Simulation summary

bilayer with In2Se3-tet on top of MgPSe3 by r2SCAN+rVV10 with HSE06 band edges (remark: this method failed a lab check: barrier for holes) → band offset VBM(MgPSe3) − VBM(In2Se3-tet) -1.101 eV